Simulation summary

According to HSE06, diffusion of interstitial Cl in silicon carbide (P6_3mc) (4H, 1- charge state) has a migration barrier (within the (0 0 1) plane) of 1.27 eV. At the r2SCAN level, vacancy-mediated Cl self-diffusion in table salt (1+ charge state) shows a migration barrier (one hop, over the shortest distance, 3.97 Å) of 0.81 eV. At the HSE06 level, vacancy-mediated Hf self-diffusion in hafnia (polar orthorhombic, 4- charge state) (remark: In 96 sites r2SCAN's value is 4.78 eV, so it may not be converged with the cell's size; r2SCAN's value in the smaller cell, where this and the later corrections are taken, differs from the larger cell's by 0.23 eV; not checked against measurements) shows a migration barrier (one hop, over the second shortest distance, 3.47 Å) of 4.54 eV. According to RPA+ on r2SCAN's orbitals, diffusion of interstitial He in molybdenum disulphide (bulk 2H, neutral charge state) (remark: this method missed its lab check) has a migration barrier (within the (0 0 1) plane) of 0.92 eV. According to r2SCAN on a learned potential's paths, vacancy-mediated B self-diffusion in AlB2-type vanadium diboride (P6/mmm) (path: the easiest) has a migration barrier of 1.09 eV. According to r2SCAN, diffusion of interstitial F in indium(III) phosphide (1- charge state) has a migration barrier (in all three dimensions) of 1.10 eV. According to HSE06, diffusion of interstitial Si in germania (P3_121) (α-quartz, neutral charge state) (remark: r2SCAN's barrier changed by +0.45 eV from the smaller supercell to the larger, so it may not be converged in the cell's size; In r2SCAN a form with the displaced host atom further from the guest, or the host further rearranged, lies up to 0.1 eV below the lowest compact form; At the highest saddle the closed shell isn't the lowest electronic state) has a migration barrier (in all three dimensions) of 3.63 eV. According to r2SCAN, Zn migration by the interstitial mechanism in SnO (P4/nmm) (tetragonal, charge 0) has a migration barrier (within the (0 0 1) plane) of 0.18 eV and a upper bound on the migration barrier (in all three dimensions) of 1.08 eV. At the RPA+ on HSE06's orbitals level, Mn migration by the interstitial mechanism in ZnTe (zinc-blende, charge +2, unpaired electrons: 5) (remark: this method missed its lab check) shows a migration barrier (in all three dimensions) of 0.58 eV. At the RPA+ on r2SCAN's orbitals level, Ag migration by the interstitial mechanism in Si2N2O (orthorhombic, charge 0, unpaired electrons: 1) (remark: The program warned of lost_moment; this method missed its lab check) shows a migration barrier (along [0 0 1]) of 0.51 eV. According to HSE06, diffusion of interstitial Si in gallium(III) arsenide (2+ charge state) has a migration barrier (in all three dimensions) of 1.07 eV. According to RPA+ on r2SCAN's orbitals, diffusion of interstitial Zn in aluminum nitride (2+ charge state) (remark: this method missed its lab check) has a migration barrier (within the (0 0 1) plane) of 0.90 eV. At the HSE06 level, diffusion of interstitial Ti in zinc(II) selenide (1+ charge state, unpaired electrons: 3) (remark: The search reached its limit of time before it had tried every likely hop, so a lower path is likelier than usual; If the spin changes on the way, to 1 unpaired electrons, the barrier in r2SCAN could be as low as 1.28 eV) shows a migration barrier (in all three dimensions) of 1.68 eV. At the HSE06 level, Co migration by the interstitial mechanism in TiO2 (P42/mnm) (rutile, charge +3) (remark: 1 of the search's elastic bands or relaxations gave no result, which could hide a lower path; The test that the top is a first-order saddle didn't settle; At the highest saddle the closed shell isn't the lowest electronic state; If the spin changes on the way, to 2 unpaired electrons, the barrier in r2SCAN could be as low as 1.09 eV; If the spin changes on the way, to 2 unpaired electrons, the barrier in HSE06 could be as low as 0.88 eV; If the spin changes on the way, to 4 unpaired electrons, the barrier in r2SCAN in the smaller cell could be as low as 1.37 eV) shows a migration barrier (along [0 0 1]) of 2.13 eV. According to r2SCAN, diffusion of interstitial In in beryllia (P6_3mc) (wurtzite, 1+ charge state) has a migration barrier (in all three dimensions) of 2.33 eV. According to HSE06, In migration by the vacancy mechanism in Si (Fd-3m) (diamond-cubic, on Si's site, paired with a vacancy of Si, charge 0, unpaired electrons: 1) has a migration barrier (in all three dimensions) of 2.45 eV. According to HSE06, Ga migration by the interstitial mechanism in WS2 (P63/mmc) (bulk 2H, charge +1) (remark: r2SCAN's barrier changed by -0.15 eV from the smaller supercell to the larger, so it may not be converged in the cell's size) has a migration barrier (within the (0 0 1) plane) of 1.44 eV. At the r2SCAN level, migration of the Cr_W–V_W pair in tungsten (remark: The final single points moved r2SCAN's barrier by +0.25 eV, so it depends on the k-points, or on which electronic state a run finds) shows a migration barrier (in all three dimensions) of 1.85 eV, a top of the highest hop in which the guest moves of 1.39 eV, an activation energy of diffusion of 5.51 eV, a vacancy formation energy of 3.67 eV and a solute-vacancy binding energy (positive if they attract) of 0.01 eV. In the lab, W (phase not stated) shows an activation energy of diffusion of 546 kJ/mol (for Cr, 1909 to 2658 K).